Formula  Space group  Case  Method  Remark  Result
Ag₂(NO₃)Br  Pnma  point defect V_Ag, site 4c at 0.26 0.25 0.97  r²SCAN with HSE06 band edges  further charges may be stable; By its imaginary polar vibration the perfect crystal would distort at 0 K, and these numbers are for the undistorted form  number of unpaired electrons in the 0 charge state 1; number of unpaired electrons in the -1 charge state 0.00
YSc₅N₆  C2/m  -  r²SCAN shifted to the HSE06 gap  -  long-wavelength limit of the optical refractive index n_∞ 2.95; high-frequency dielectric constant 8.67; real refractive index (589 nm) 3.56; zero-frequency electronic birefringence Δn(0) 0.008; Δn at 589 nm 0.088; energy at which direct absorption first reaches 1 per micrometre 1.85 eV
GeSiO3  Pm-3m  -  r2SCAN  -  average volume per atom 9.2 Å³ per atom
SrHf(BO₃)₂  R3̄  -  r2SCAN  -  mean on-site interatomic force constant (IFC) for Sr 95 N/m; mean on-site interatomic force constant (IFC) for Hf 394 N/m; mean on-site interatomic force constant (IFC) for B 622 N/m; mean on-site interatomic force constant (IFC) for O 328 N/m
(101̄0) V₂GaC MAX phase surface  -  12.6 Å film  MS1  -  WF 3.89 eV
Sc₂FeCo₃  R3̄m  -  r2SCAN  -  mean formation energy of a set of vacancies 2.18 eV
Zr₆Co₄AgAu  I4/mmm  -  r2SCAN  -  DOS within ~0.4 eV of E_F 1.090 states/eV per atom
Mg₂CdS₃  Fdd2  self-trapped hole (STH)  r2SCAN  -  polaron self-trapping energy 0.05 eV; level position above the VBM 1.22 eV; energy cost of the lattice distortion 1.17 eV
C22H32N2NiO10  P1  -  r²SCAN+rVV10  -  single-crystal elastic constant C11 42.4 GPa; single-crystal elastic constant C12 14.6 GPa; single-crystal elastic constant C13 20.4 GPa; single-crystal elastic constant C22 21.3 GPa; single-crystal elastic constant C23 13.9 GPa; single-crystal elastic constant C33 41.2 GPa
TiSi₃C₄  P3m1  +0.8% uniaxial strain along [0001]  PBEsol  -  lowest zone-center optical phonon frequency (negative if imaginary) 105.0 cm^-1; mean phonon thermal conductivity κ_ph at a temperature of 300 K 127.5 W m-1 K-1; κ_L (⊥ c, 300 K) 167.0 W m-1 K-1; c-axis lattice thermal conductivity at 300 K 48.38 W m-1 K-1; orientation-averaged phonon thermal conductivity at 300 K for isotopically pure material 143.7 W m-1 K-1
MgRh₅  Cmmm  -  r2SCAN  -  unscreened intraband plasma energy 4.71 eV; unscreened plasma energy (minimum over polarisation directions) 3.51 eV; energy of the lowest plasmon mode 8.22 eV; −Re(ε)/Im(ε) at a wavelength of 633 nm 0.67; solar absorptance of an opaque sample 23 %; daylight transmittance of a 10 nm film 12 %
ordered CoIn₀.₂Ga₀.₈  P4/mmm  -  r2SCAN  -  V_zz at the In nucleus -1.74 ×10²¹ V/m²; In quadrupolar asymmetry parameter η_Q 0.05; size of the In NMR quadrupolar coupling C_Q 32.5 MHz; highest pure quadrupole resonance frequency of indium 5.41 MHz